Calculated properties

DFT-r2SCAN predicts that La8PdCu2 (C2/m, No. 12) has a distance to the convex hull of 29 meV/atom, an E_coh of 4.14 eV per atom, a DOS at the Fermi level of 0.88 per eV per atom, a bare linear specific-heat coefficient γb of 22.9 mJ/(mol K²) and a density ρ of 6.76 g/cm³.
DFT-r2SCAN gives YbNi2Ge (P63/mmc) a distance to the convex hull of 42 meV/atom, an E_coh of 4.31 eV per atom, a DOS at the Fermi level of 0.95 per eV per atom, a bare linear specific-heat coefficient γb of 8.96 mJ/(mol K²), a density ρ of 9.17 g/cm³ and a formation enthalpy with spin-orbit coupling of -0.525 eV per atom.
r2SCAN+rVV10 gives GeSeS glass (atomic ratio Ge:Se:S = 18:24:58) (remark: a learned potential made the glass) a vibrational entropy S_vib at 300 K of 4.14 k_B per atom and an E_ZPE of 38.5 meV/atom.
r2SCAN+rVV10 predicts that CuAuGa2Te4 (I-42m) has a distance to the convex hull of 35 meV/atom, an E_coh of 3.26 eV per atom, a DOS at the Fermi level of 0.013 per eV per atom, a bare linear specific-heat coefficient γb of 0.24 mJ/(mol K²), a density ρ of 6.70 g/cm³ and a formation enthalpy with spin-orbit coupling of -0.248 eV per atom.
DFT-r2SCAN gives Sc5ZrRu6 (Immm, No. 71) a distance to the convex hull of 0.0 meV/atom, an E_coh of 5.91 eV per atom, a DOS at the Fermi level of 0.59 per eV per atom, a bare linear specific-heat coefficient γb of 16.7 mJ/(mol K²) and a density ρ of 7.77 g/cm³.
r2SCAN+rVV10 gives Ba2BiMnTe5 (Cmc21, No. 36) a distance to the convex hull of 51 meV/atom, an E_coh of 3.66 eV per atom, a DOS at the Fermi level of 0.35 per eV per atom, a bare linear specific-heat coefficient γb of 7.38 mJ/(mol K²), a density ρ of 6.10 g/cm³ and a formation enthalpy with spin-orbit coupling of -1.086 eV per atom.
PBEsol+DMFT gives Pd5AuIn4 (P4/mmm, No. 123) (under biaxial strain of +3% in the (100) plane, other dimensions fixed) a Sommerfeld coefficient of 9.08 mJ/(mol K²).
DFT-r2SCAN predicts that PdInGa (Pnma, No. 62) has a distance to the convex hull of 49 meV/atom, an E_coh of 3.54 eV per atom, a DOS at the Fermi level of 0.32 per eV per atom, a bare linear specific-heat coefficient γb of 2.28 mJ/(mol K²) and a density ρ of 9.03 g/cm³.
DFT-r2SCAN predicts that NiRh4ZnIn2 (P4/mmm, No. 123) has a distance to the convex hull of 40 meV/atom, an E_coh of 4.43 eV per atom, a DOS at the Fermi level of 0.40 per eV per atom, a bare linear specific-heat coefficient γb of 7.60 mJ/(mol K²) and a density ρ of 10.79 g/cm³.
DFT-r2SCAN predicts that NiAl has a reaction volume change ΔV/V0 (elements → compound) of -11.20 %, a heat of formation (ΔH_form) of -130.54 kJ/mol, an energy above competing phases of -11.00 kJ/mol, an elastic modulus of 219.400 GPa, a bulk modulus B of 176.8 GPa and a rigidity modulus of 84.8 GPa.
DFT-r2SCAN predicts that MnNi9Cu2 (P4/mmm, No. 123) has a distance to the convex hull of 38 meV/atom, an E_coh of 4.44 eV per atom, a DOS at the Fermi level of 0.68 per eV per atom, a bare linear specific-heat coefficient γb of 19.3 mJ/(mol K²) and a density ρ of 9.06 g/cm³.
DFT-r2SCAN predicts that Nb2W3Mo6 (C2/m) has a distance to the convex hull of 42 meV/atom, an E_coh of 6.45 eV per atom, a DOS at the Fermi level of 0.48 per eV per atom, a bare linear specific-heat coefficient γb of 12.3 mJ/(mol K²), a density ρ of 12.33 g/cm³ and a formation enthalpy with spin-orbit coupling of -0.033 eV per atom.
PBEsol+DMFT gives MgZr3Ru2 (P4/mmm, No. 123) a Sommerfeld coefficient of 3.966 mJ/(mol K²).
PBEsol+DMFT predicts that PtNiCuAl3 (P4mm, No. 99) has a Sommerfeld coefficient of 4.206 mJ/(mol K²).
DFT-r2SCAN predicts that Gd2Si2O7 (gadolinium disilicate) (P21/c, No. 14) has a S_vib(50 K) of 13 J/(mol K), a S_vib(100 K) of 50 J/(mol K), a S_vib(200 K) of 126 J/(mol K), a S_vib(298 K) of 194 J/(mol K), a S_vib(600 K) of 346 J/(mol K) and a S_vib(1000 K) of 475 J/(mol K).
PBEsol+DMFT gives PdNiSn2 (P-3m1, No. 164) a Sommerfeld coefficient of 5.576 mJ/(mol K²).